First-principles data

Crystal & Symmetry & Theory & Remark & Result \\
\hline
CaZr$_{35}$ & P$\bar{6}$m2, hexagonal & r²SCAN & - & total magnetic moment 0.00 μB per formula unit \\
CsRb$_2$MnO$_4$ & I$\bar{4}$, tetragonal & HISS & another spin order may be lower & total spin moment 2.0 μB per formula unit \\
Nd3Pd3Bi4 & P-4m2 & r²SCAN & 4f moments left out & net moment per formula unit 0.00 μB \\
Eu$_2$O$_2$(SO$_4$) & C2/c, monoclinic & BEEF-vdW & - & net magnetic moment per f.u. 12.00 μ_B \\
SrPbMnO$_4$ & C2/m, monoclinic & r²SCAN+rVV10 & - & magnetic moment 0.00 μB per formula unit \\
Nb2Co3Cu & Ama2 & vdW-DF2 & another spin order may be lower & magnetic moment 1.06 μB per formula unit \\
Bi8Se9 & R-3m & r²SCAN+rVV10 & - & total spin moment 0.00 μB per formula unit \\
SnSiTe$_3$ & P$\bar{3}$1m, trigonal & r²SCAN+rVV10 & - & net magnetic moment 0.00 μB/formula unit \\
Cs$_5$GdO$_4$ & P2$_1$/m, monoclinic & r²SCAN & the magnetic order is undecided & total spin moment per formula unit 7.0 μB \\
Mn$_{11}$GaGe$_{11}$BO$_{36}$ & P1, triclinic & HSE06 & the magnetic order is undecided & total magnetic moment 5.00 μB/formula unit \\
Be$_2$PbGeAs$_4$ & I$\bar{4}$, tetragonal & r²SCAN & - & total magnetization 0.00 μB per formula unit \\
Ti2VMo & F-43m & r²SCAN & - & net magnetic moment per f.u. 2.85 μ_B \\
Sr2B2CrO7 & P-421m & PBE+U & another spin order may be lower & total magnetic moment 2.00 μB per formula unit \\
cubic double perovskite Ba$_2$ZnWO$_6$ & - & r²SCAN & - & total spin moment 0.00 μB per formula unit \\
O6Ra2ReTi & P-3m1, #164 & r²SCAN+U & - & magnetic moment 0.00 μB per formula unit \\
PdAu3 & I4/mmm & r²SCAN & - & net magnetic moment 0.00 μB per formula unit \\
Ni$_3$Fe & R$\bar{3}$m, rhombohedral & PBE & - & magnetic moment per formula unit 4.41 μB \\
Ti$_2$OsO$_6$ & Pbcn, orthorhombic & r²SCAN & - & total spin moment per formula unit 0.00 μB \\
Zn$_3$BN$_3$ & P6$_3$/mmc, hexagonal & r²SCAN & - & total spin moment per formula unit 0.00 μB \\
Ag$_8$Cd$_3$HfGe$_4$Te$_{12}$Se$_4$ & Cm, monoclinic & r²SCAN+rVV10 & - & net moment 0.00 μB/formula unit \\
MnCd$_2$Al & Fm$\bar{3}$m, cubic & PBE & another spin order may be lower & total spin moment per formula unit 3.61 μB \\
monoclinic VTe$_2$ & C2/m, monoclinic & r²SCAN+rVV10 & the magnetic order is undecided & total magnetic moment per formula unit 1.5 μB \\
Co2NaO4 & P21/m, #11 & r²SCAN+U & - & total spin moment 0.00 μB per formula unit \\
Ba$_2$VS$_4$ & I4/mmm, tetragonal & PBEsol & - & magnetic moment 0.79 μB/formula unit \\
CaCo$_2$O$_6$ & P$\bar{3}$1m, trigonal & PBEsol+SOC & - & magnetic moment per formula unit 3.99 μB \\
NdAlH6 & R-3m & PBEsol+SOC & other calculations of this phase find no net moment & net magnetic moment per f.u. 2.96 μ_B \\
kawazulite (Bi$_2$Te$_2$Se) & - & rVV10 & - & magnetic moment 0.00 μB per formula unit \\
SmPt4In & F-43m & r²SCAN & 4f moments left out & total magnetic moment 0.00 μB per formula unit \\
TiCoNiAl & P4mm & PBEsol & another spin order may be lower & total magnetic moment 0.54 μB/formula unit \\
Sc$_2$CoPt$_3$Ag$_2$ & Fmmm, orthorhombic & PBEsol & another spin order may be lower & magnetic moment per formula unit 0.57 μB \\
FeRhPd$_2$ & Fm$\bar{3}$m, cubic & PBEsol & another spin order may be lower & total magnetic moment per formula unit 3.65 μB \\
beta-brass (CuZn) & Pm$\bar{3}$m, cubic & r²SCAN & - & magnetic moment 0.00 μB/formula unit \\